Formula; Symmetry; Theory; Result
EuIrGe3; I4mm; RPBE; "unit cell volume 206.5 Å³; number of formula units Z 2"
magnesium telluride; I4/m; r²SCAN; "cell volume V 503.6 Å³; number of atoms in the cell 16"
Zn3MnS4; I-42m; r²SCAN; volume of the conventional unit cell (Z = 2) 321.8 Å³
Sn5Ge2Si3; R3m; GGA-PBEsol; "unit-cell volume (hexagonal axes) 827.4 Å³; number of formula units Z 3"
SrAuZnSi2; I-4m2; HSE12s; "unit cell volume (Z = 2) 194.3 Å³; volume per atom 19.43 Å³"
Sr4As2ClBr; P-1; GGA-PBEsol; "cell volume 489.4 Å³; number of formula units Z 2"
NbWSi4; C2/m; PET-MAD-S 1.6 (machine-learned potential); "unit cell volume 166.8 Å³; number of atoms in the cell 12"
Cs3K(SO4)Te; P2_1/m; HSE; "volume of the conventional unit cell 572.4 Å³; number of atoms in the cell 20"
CuZnS2; P-4m2; r²SCAN; "volume of the conventional unit cell 146.8 Å³; number of formula units Z 2; volume per atom 18.35 Å³"
Pt2CuIn; P4/mmm; GGA-PBE; "unit cell volume 64.06 Å³; number of atoms in the cell 4"
Si3Sn; Fm-3m; r²SCAN; "cell volume 286.7 Å³; number of atoms in the cell 16; volume per atom 17.92 Å³"
Sb4TeSe3Br4; P3m1; LDA; "cell volume 347.8 Å³; number of atoms in the cell 12; volume per atom 28.99 Å³"
MoCr4Al; F-43m; LDA; conventional cell volume (Z = 4) 291.7 Å³
Ba2La2O5; P4/mmm; r²SCAN; "volume of the conventional unit cell 184.0 Å³; number of formula units Z 1; volume per atom 20.45 Å³"
CuInSi2As4; I-4; HSE; "unit cell volume 357.4 Å³; number of atoms in the cell 16"
CdCu4O5; I-4m2; r²SCAN; unit cell volume (20 atoms) 241.3 Å³